DFT results

When Y2Te4O11 in C2/c is calculated with r2SCAN, the vibrational entropy (50 K) is 32 J/(mol K), the vibrational entropy (100 K) is 109 J/(mol K), the vibrational entropy (200 K) is 260 J/(mol K), the vibrational entropy (298 K) is 382 J/(mol K), the vibrational entropy (600 K) is 639 J/(mol K) and the vibrational entropy (1000 K) is 847 J/(mol K).